DFT results

Magnesium at the hafnium position (MgHf) in non-crystalline AlHfO (atomic ratio Al:Hf:O = 25:12.5:62.5) (average over sites) was studied in HSE (remark: this method missed its lab check; a learned potential made the glass), where its vertical charge transition level above the VBM, charge -1 to -2 equals 3.56 eV and its -1 → -2 charge transition level below the conduction band bottom, atoms fixed in the relaxed structure of charge state -1 equals 2.21 eV. Cadmium at the silicon position (CdSi) in non-crystalline SiO (atomic ratio Si:O = 33.3:66.7) (average over sites) was studied in HSE (remark: this method missed its lab check; a learned potential made the glass; HSE06 spreads holes too much in silica), where its vertical charge transition level above the VBM, charge -1 to 0 equals 1.16 eV, its -1 → 0 charge transition level below the conduction band bottom, atoms fixed in the relaxed structure of charge state -1 equals 6.33 eV, its vertical charge transition level above the VBM, charge -1 to -2 equals 5.86 eV, its -1 → -2 charge transition level below the conduction band bottom, atoms fixed in the relaxed structure of charge state -1 equals 1.63 eV, its vertical charge transition level above the VBM, charge -2 to -1 equals 2.54 eV and its -2 → -1 charge transition level below the conduction band bottom, atoms fixed in the relaxed structure of charge state -2 equals 4.95 eV. Within HSE, palladium at the tantalum position (PdTa) in non-crystalline TaO (atomic ratio Ta:O = 28.6:71.4) (average over sites) (remark: this method missed its lab check; a learned potential made the glass) is found to have a vertical charge transition level above the VBM, charge 0 to -1 of 3.24 eV, a 0 → -1 charge transition level below the conduction band bottom, atoms fixed in the relaxed structure of charge state 0 of 1.64 eV, a vertical charge transition level above the VBM, charge -1 to 0 of 0.29 eV, a -1 → 0 charge transition level below the conduction band bottom, atoms fixed in the relaxed structure of charge state -1 of 4.62 eV, a vertical charge transition level above the VBM, charge -1 to -2 of 3.60 eV and a -1 → -2 charge transition level below the conduction band bottom, atoms fixed in the relaxed structure of charge state -1 of 1.29 eV. Within HSE, O vacancy in amorphous Al2SiO5 (mean over sites) (remark: this method missed its lab check; a learned potential made the glass; HSE06 spreads holes too much in silica; often inside a band) is found to have a vertical charge transition level above the VBM, charge 0 to +1 of -0.04 eV, a 0 → +1 charge transition level below the conduction band bottom, atoms fixed in the relaxed structure of charge state 0 of 5.78 eV, a vertical charge transition level above the VBM, charge -1 to -2 of 6.74 eV and a -1 → -2 charge transition level below the conduction band bottom, atoms fixed in the relaxed structure of charge state -1 of -1.00 eV. Within HSE, molybdenum at the yttrium position (MoY) in non-crystalline YO (atomic ratio Y:O = 40:60) (average over sites) (remark: this method missed its lab check; a learned potential made the glass; often inside a band) is found to have a vertical charge transition level above the VBM, charge 0 to -1 of 5.40 eV and a 0 → -1 charge transition level below the conduction band bottom, atoms fixed in the relaxed structure of charge state 0 of -0.23 eV. Interstitial N in amorphous In2O3 (mean over sites) was studied in HSE (remark: this method missed its lab check; a learned potential made the glass; only 1 of 5 sites gave a value), where its vertical charge transition level above the VBM, charge -2 to -1 equals 1.02 eV and its -2 → -1 charge transition level below the conduction band bottom, atoms fixed in the relaxed structure of charge state -2 equals 1.07 eV. Within HSE, the oxygen self-interstitial (O$_{\mathrm{i}}$) in non-crystalline ZrSiO (atomic ratio Zr:Si:O = 16.7:16.7:66.7) (average over sites) (remark: this method missed its lab check; a learned potential made the glass; only 1 of 6 sites gave a value) is found to have a vertical charge transition level above the VBM, charge 0 to +1 of -0.16 eV, a 0 → +1 charge transition level below the conduction band bottom, atoms fixed in the relaxed structure of charge state 0 of 5.77 eV, a vertical charge transition level above the VBM, charge -1 to 0 of 0.06 eV and a -1 → 0 charge transition level below the conduction band bottom, atoms fixed in the relaxed structure of charge state -1 of 5.59 eV. Strontium at the hafnium position (SrHf) in non-crystalline HfSiO (atomic ratio Hf:Si:O = 16.7:16.7:66.7) (average over sites) was studied in HSE (remark: this method missed its lab check; a learned potential made the glass; only 2 of 6 sites gave a value), where its vertical charge transition level above the VBM, charge -2 to -1 equals 0.61 eV and its -2 → -1 charge transition level below the conduction band bottom, atoms fixed in the relaxed structure of charge state -2 equals 5.36 eV. Within HSE, chromium at the silicon position (CrSi) in non-crystalline Si$_{3}$N$_{4}$ (average over sites) (remark: this method missed its lab check in oxides; a learned potential made the glass) is found to have a vertical charge transition level above the VBM, charge 0 to -1 of 2.73 eV, a 0 → -1 charge transition level below the conduction band bottom, atoms fixed in the relaxed structure of charge state 0 of 1.48 eV, a vertical charge transition level above the VBM, charge -1 to 0 of 0.84 eV, a -1 → 0 charge transition level below the conduction band bottom, atoms fixed in the relaxed structure of charge state -1 of 3.37 eV, a vertical charge transition level above the VBM, charge -2 to -1 of 2.27 eV and a -2 → -1 charge transition level below the conduction band bottom, atoms fixed in the relaxed structure of charge state -2 of 1.95 eV. Within HSE, phosphorus at the oxygen position (PO) in non-crystalline GeO (atomic ratio Ge:O = 33.3:66.7) (average over sites) (remark: this method missed its lab check; a learned potential made the glass) is found to have a vertical charge transition level above the VBM, charge 0 to +1 of 1.08 eV, a 0 → +1 charge transition level below the conduction band bottom, atoms fixed in the relaxed structure of charge state 0 of 4.13 eV, a vertical charge transition level above the VBM, charge -1 to 0 of 2.27 eV and a -1 → 0 charge transition level below the conduction band bottom, atoms fixed in the relaxed structure of charge state -1 of 2.96 eV. Within HSE, nitrogen at the oxygen position (NO) in non-crystalline ZnSnO (atomic ratio Zn:Sn:O = 20:20:60) (average over sites) (remark: this method missed its lab check; a learned potential made the glass; often inside a band) is found to have a vertical charge transition level above the VBM, charge 0 to -1 of 2.93 eV and a 0 → -1 charge transition level below the conduction band bottom, atoms fixed in the relaxed structure of charge state 0 of -0.43 eV. Within HSE, rhodium at the aluminum position (RhAl) in non-crystalline ZrAlO (atomic ratio Zr:Al:O = 18.2:18.2:63.6) (average over sites) (remark: this method missed its lab check; a learned potential made the glass) is found to have a vertical charge transition level above the VBM, charge -1 to 0 of 1.21 eV, a -1 → 0 charge transition level below the conduction band bottom, atoms fixed in the relaxed structure of charge state -1 of 4.07 eV, a vertical charge transition level above the VBM, charge -1 to -2 of 4.73 eV, a -1 → -2 charge transition level below the conduction band bottom, atoms fixed in the relaxed structure of charge state -1 of 0.54 eV, a vertical charge transition level above the VBM, charge -2 to -1 of 2.57 eV and a -2 → -1 charge transition level below the conduction band bottom, atoms fixed in the relaxed structure of charge state -2 of 2.70 eV. Within HSE, a vacant nitrogen site (VN) in non-crystalline SiNO (atomic ratio Si:N:O = 40:40:20) (average over sites) (remark: this method missed its lab check in oxides; a learned potential made the glass) is found to have a vertical charge transition level above the VBM, charge 0 to -1 of 4.36 eV, a vertical charge transition level above the VBM, charge -1 to 0 of 1.49 eV and a -1 → 0 charge transition level below the conduction band bottom, atoms fixed in the relaxed structure of charge state -1 of 3.17 eV. Within HSE, tellurium at the zirconium position (TeZr) in non-crystalline ZrO (atomic ratio Zr:O = 33.3:66.7) (average over sites) (remark: this method missed its lab check; a learned potential made the glass) is found to have a vertical charge transition level above the VBM, charge 0 to +1 of 0.46 eV, a 0 → +1 charge transition level below the conduction band bottom, atoms fixed in the relaxed structure of charge state 0 of 4.75 eV, a vertical charge transition level above the VBM, charge -1 to 0 of 2.38 eV and a -1 → 0 charge transition level below the conduction band bottom, atoms fixed in the relaxed structure of charge state -1 of 2.83 eV. Within HSE, silver at an interstitial site (Ag$_{\mathrm{i}}$) in non-crystalline ScO (atomic ratio Sc:O = 40:60) (average over sites) (remark: this method missed its lab check; a learned potential made the glass; often inside a band) is found to have a vertical charge transition level above the VBM, charge +2 to +3 of -0.29 eV and a +2 → +3 charge transition level below the conduction band bottom, atoms fixed in the relaxed structure of charge state +2 of 5.77 eV. Platinum at the silicon position (PtSi) in non-crystalline LaSiO (atomic ratio La:Si:O = 18.2:18.2:63.6) (average over sites) was studied in HSE (remark: this method missed its lab check; a learned potential made the glass), where its vertical charge transition level above the VBM, charge -1 to -2 equals 3.86 eV, its -1 → -2 charge transition level below the conduction band bottom, atoms fixed in the relaxed structure of charge state -1 equals 1.98 eV, its vertical charge transition level above the VBM, charge -2 to -1 equals 1.21 eV, its -2 → -1 charge transition level below the conduction band bottom, atoms fixed in the relaxed structure of charge state -2 equals 4.63 eV, its vertical charge transition level above the VBM, charge -3 to -2 equals 1.91 eV and its -3 → -2 charge transition level below the conduction band bottom, atoms fixed in the relaxed structure of charge state -3 equals 3.92 eV.